Calculated properties

Al6Am4O12Te (I-43m) by r2SCAN -> closest Al–O contact distance 1.75 Å, closest Am–O contact distance 2.46 Å, closest Am–Te contact distance 3.20 Å
CrV2O4 (I41/a) by r2SCAN+U -> closest V–O contact distance 2.00 Å, closest Cr–O contact distance 2.03 Å
FeCo4Pd intermetallic (P2/m) by N12 -> magnetic moment per atom 1.57 Bohr magnetons per atom
BaPd2Si (Pmmn) by r2SCAN -> ratio of absorption cross-section to particle volume for a small sphere suspended in water at wavelengths of 400 to 700 nm 27 μm²/μm³, ratio of absorption cross-section to particle volume for a small sphere suspended in water at wavelengths of 700 to 1350 nm 4.7 μm²/μm³
cobalt silver indium antimonide CoAgInSb (Pmn21) by r2SCAN -> density of states N(E) averaged over approximately EF ± 0.2 eV 0.419 states/eV per atom
potassium molybdenum fluoride K2MoF6 (P-3m1) by HSE06 (remark: doubtful: the cells may be in different spin or electronic states, so their differences needn't come from the stated change) -> largest local spin magnetic moment μ_spin 1.734 μB
Gd2YN3 (P-3m1) by HSE06 -> calculated minimum direct band gap 0.79 eV
SiO2(001) (P41212) deposited on ZnAl2S4(100) by r2SCAN+rVV10 -> shortest interatomic distance across the interface 1.75 Å